Simulation summary

GaN (gallium nitride) (space group P-6m2, No. 187) by rev-vdW-DF2 => unit-cell volume (4 atoms) 54.72 Å³
MoHfN2 (space group P3m1, No. 156) by MACE-MPA-0 (machine-learned potential) => volume of the unit cell 134.1 Å³, number of formula units Z 3
AlB2P2As (space group Imm2, No. 44) by r2SCAN => volume of the conventional unit cell 180.0 Å³, number of atoms in the cell 12
ordered Sn0.5Ge0.25Si0.25O2 (space group Pmmm, No. 47) by r2SCAN => volume of the conventional unit cell (12 atoms) 125.3 Å³, volume per atom 10.44 Å³